Computed values

Formula; Symmetry; Case; Functional; Remark; Result
BaNiCr2O8; R-3, no. 148; -; r²SCAN+U and HSE06; -; "electronic part of the relative permittivity (ε_el) 3.91; ionic dielectric constant 4.75; index of refraction 1.98; Δn 0.083; sub-gap reflectivity R 0.108; electronic polarisability 18.6 Å³ per formula unit"
Ge (100)/HfGe2 interface; -; -; r²SCAN; -; interface energy E_int 0.98 J/m²
Ce2NiSiI2; P3m1, no. 156; -; r²SCAN+rVV10; -; local magnetic moment on Ni -0.17 μB
Mg2Ir2Ga; Immm, no. 71; -; r²SCAN; -; "per-atom electron population of the occupied Ir(5d) states 8.4; occupied Ir 5d band center relative to the Fermi level -2.49 eV; per-atom electron population of the occupied Ga(4s) states 1.4; occupied Ga 4s band center relative to the Fermi level -6.98 eV; per-atom electron population of the occupied Ga(4p) states 2.5; occupied Ga 4p band center relative to the Fermi level -3.78 eV"
Pnma Co2Si(001) on Pm-3m Ca3PN(100), fit 3; -; -; r²SCAN+rVV10; this method failed a lab check: work of separation; work of separation 1.99 J/m²
Nb2PS10; P2_12_12, no. 18; V_S center, site 4c at 0.17 0.11 0.6; r²SCAN+rVV10 with HSE06 band edges; From another starting structure this defect rearranged the whole cell, so a lower form exists, its energies are upper limits, and its levels may be wrong; "(0/-) thermodynamic transition level above the valence band edge 2.14 eV; (0/-) thermodynamic transition level below the conduction band edge 0.22 eV"
Sr2LaBiO6; R-3, no. 148; negative charge carriers (e⁻); r²SCAN+SOC; -; "S (600 K, doping 1e+18 cm⁻³) -642 μV K⁻¹; S (600 K, doping 1e+19 cm⁻³) -444 μV K⁻¹; S (600 K, doping 1e+20 cm⁻³) -252 μV K⁻¹; S (600 K, doping 1e+21 cm⁻³) -98 μV K⁻¹"
ordered Cd0.8Zn0.2S0.8Te0.2; Imm2, no. 44; -; HSE; -; calculated direct band gap 1.403 eV